Simulation summary

Task: estimate the GGA-PBEsol result for B3 MgTe (remark: doubtful: two programs disagree under PBEsol).
Answer: mean linear thermal expansion coefficient at 300 K 3.702 10⁻⁶/K